Computed values

## hexagonal close-packed Ni
EAM (force field) results
unit cell volume (2 atoms): 21.90 Å³

## rhombohedral RuNi₂AgCu₄ [R3̄m]
SevenNet-0 (machine-learned potential) results
cell volume (hexagonal axes): 305.5 Å³
number of formula units Z: 3
volume per atom: 12.73 Å³

## 3R-WS₂
SevenNet-0+D3(BJ) (machine-learned potential) results
conventional cell volume (hexagonal axes, 9 atoms): 156.6 Å³

## 3C-SiC [F-43m]
revPBE+D3 results
volume of the conventional unit cell: 81.36 Å³
number of atoms in the cell: 8

## monoclinic PbLa₂TiO₆ [P2₁/c]
DFT (PBEsol) results
cell volume (Z = 2): 288.0 Å³

## monoclinic La₆AsP₃Se₂ [C2]
HISS+SOC results
unit cell volume (Z = 2): 673.8 Å³
volume per atom: 28.07 Å³

## tetragonal CsPbBr₂Cl [P4/mmm]
MACE-MPA-0 (machine-learned potential) results
unit-cell volume (5 atoms): 208.2 Å³

## monoclinic Co₃Cu₂ [C2/m]
MEAM (force field) results
conventional cell volume (10 atoms): 115.6 Å³

## pyrochlore Y₂Ru₂O₇
DFT (r2SCAN) results
unit cell volume (88 atoms): 1045 Å³

## rhombohedral Ca₅GdF₁₂ [R32]
DFT (r2SCAN) results
cell volume (hexagonal axes): 726.3 Å³
number of formula units Z: 3
volume per atom: 13.45 Å³

## orthorhombic Ca₂IrPdP₂ [Pmc2₁]
DFT (r2SCAN) results
unit-cell volume (Z = 2): 235.2 Å³
volume per atom: 19.60 Å³

## monoclinic ScTeSe [Cm]
hybrid DFT (HSE06) results
cell volume V: 291.1 Å³
number of atoms in the cell: 12
volume per atom: 24.26 Å³

## BaSrTiSnO6 [Pmmm]
DFT (PBEsol) results
volume of the unit cell: 129.5 Å³
number of formula units Z: 1

## PtCo3Al4 [Im-3m]
HISS results
remark: doubtful
unit cell volume (16 atoms): 203.6 Å³

## wurtzite ZnTe [P63mc]
rev-vdW-DF2 results
conventional cell volume (Z = 2): 118.3 Å³

## trigonal Zn₂SeCl₂ [P3̄m1]
SevenNet-0+D3(BJ) (machine-learned potential) results
unit cell volume (5 atoms): 101.7 Å³

## orthorhombic CaTiO₃ [Amm2]
MS2 results
unit cell volume (10 atoms): 115.7 Å³

## tetragonal CaPbAl₄Te₈ [P422]
DFT (PBE) results
volume of the conventional unit cell (14 atoms): 456.0 Å³

## tetragonal TiPtFeAl [I4̄m2]
DFT (PBEsol) results
conventional cell volume: 108.0 Å³
number of atoms in the cell: 8

## cubic CdH [Fm3̄m]
DFT (r2SCAN) results
unit cell volume: 108.8 Å³
number of atoms in the cell: 8

## orthorhombic MoWO₅ [Amm2]
MACE-MPA-0 (machine-learned potential) results
volume of the unit cell: 200.5 Å³
number of formula units Z: 2

## SnGe3Se2Te2 [Pm]
DFT (LDA) results
unit cell volume: 198.8 Å³
number of formula units Z: 1
volume per atom: 24.84 Å³

## orthorhombic Nb₂S₅ [Cmmm]
DFT (LDA) results
unit cell volume (Z = 2): 327.5 Å³

## orthorhombic Mg₂CdZn₃O₆ [Pmmm]
PET-OMat-S (machine-learned potential) results
unit cell volume: 128.3 Å³
number of atoms in the cell: 12